First-principles data

## NbIr3 in No. 221, (001) biaxial strain, ε∥ = +2.25%, ε⊥ = 0
hybrid DFT (HSE06) results
density of states within about 0.2 eV of the Fermi level: 0.250 states/eV per atom
mean Fermi velocity: 7.810 10⁵ m/s
energy relative to the unstrained cell: 36.14 meV/atom
mean in-plane stress, positive in tension: 16.61 GPa

## Ti4PtBi2 in No. 140
DFT (r2SCAN) results
magnon bandwidth: 430 meV

## Bi2ScIrO8 in No. 65
DFT (r2SCAN) results
site moments (Ir): 0.56 μB

## SnHg3S4 in No. 215, under biaxial strain of -1% in the (001) plane
DFT (r2SCAN) results
mean electron effective mass: 0.31 electron masses

## Ra2CaReO6 in No. 225
hybrid DFT (HSE06) results
calculated band gap: 1.13 eV

## CrTiO3 in No. 1
r²SCAN+U results
vibrational free energy (50 K): 74 meV/atom
vibrational free energy (100 K): 73 meV/atom
vibrational free energy (200 K): 68 meV/atom
vibrational free energy (298 K): 56 meV/atom
vibrational free energy (600 K): -15 meV/atom
vibrational free energy (1000 K): -164 meV/atom

## Y2Au2In in No. 127
DFT (r2SCAN) results
resistivity times mean free path along worst axis: 27.0 ×10⁻¹⁶ Ω m²

## Sr2Al3O6F in No. 2
r²SCAN shifted to the HSE06 gap results
refractive index at long wavelengths: 1.61
electronic permittivity: 2.60
refractive index at 589 nm: 1.63
birefringence at long wavelengths: 0.007
birefringence at 589 nm: 0.007
Abbe number: 65

## Y5Al in No. 12
DFT (r2SCAN) results
bulk modulus: 45 GPa

## Sc8Al8SO23 in No. 1
hybrid DFT (HSE06) results
calculated widest gap near the Fermi level: 5.716 eV
calculated gap between filled and empty levels: 5.716 eV

## BaCO3 in Pmmn, interstitial Li, in the growth that favours it most
r²SCAN with HSE06 band edges results
remark: further charges may be stable
formation energy with Fermi level at valence band top (charge +1): -1.72 eV
formation energy with Fermi level at valence band top (charge 0): 3.02 eV

## Ba2Au3GaAl4 in No. 115
DFT (r2SCAN) results
shear modulus: 28.0 GPa
Young's modulus: 74.2 GPa
Poisson ratio: 0.32
density: 7.65 g/cm³
hydrostatic bulk modulus: 69.8 GPa
universal anisotropy index: 0.49

## BaHgPa2O7 in No. 119
DFT (r2SCAN) results
energy above hull: 112 meV/atom
cohesive energy: 6.26 eV/atom
density: 7.88 g/cm³
formation energy with spin-orbit coupling: -3.082 eV/atom

## BiAs2S4 in No. 1, hole carriers
r²SCAN + spin-orbit coupling results
remark: The undoped crystal's own electrons and holes change the coefficient by 10 μV/K or more up to 10¹⁸ per cm³ at 900 K, and the second set's often at heavier doping and lower temperature too. Those values hang on the gap, and on giving electrons and holes the same relaxation time. r2SCAN usually makes a gap too narrow. HSE06 gives these bands a gap of 1.36 eV
Seebeck coefficient at 600 K (doping 1e+18 per cm³): 677 μV/K
Seebeck coefficient at 600 K (doping 1e+19 per cm³): 479 μV/K
Seebeck coefficient at 600 K (doping 1e+20 per cm³): 285 μV/K
Seebeck coefficient at 600 K (doping 1e+21 per cm³): 107 μV/K

## MgBe4Se5 in No. 9
r²SCAN+rVV10 results
density: 4.05 g/cm³
cohesive energy: 4.09 eV/atom

## LiVO2(TeO3) in No. 19, H interstitial
r²SCAN with HSE06 band edges results
unpaired electrons (charge +1): 0.00
unpaired electrons (charge 0): 1